According to PBE, TiGeSi₄N₈ (space group I-4) has a unit cell volume of 297.7 Å³ and a number of formula units Z of 2.